{"compound": "holmium tantalate (HoTaO₄)", "space_group": "C2/c, monoclinic", "system": "Ti_Ta defect", "method": "r²SCAN with HSE06 band edges", "FWHM at room temperature of the luminescence from electron capture by a centre of charge 0 [eV]": 0.69}
{"compound": "monolayer PdS₂ stacked on monolayer MoSeTe", "method": "r²SCAN+rVV10 with HSE06 band edges", "conduction band offset of PdS₂ with respect to MoSeTe [eV]": -0.536}